Computed values

1T-PtS2 (P-3m1)
functional: r2SCAN+rVV10
largest principal value of the lattice thermal conductivity tensor at 300 K from r²SCAN with van der Waals interactions: 126.9 W/(m K)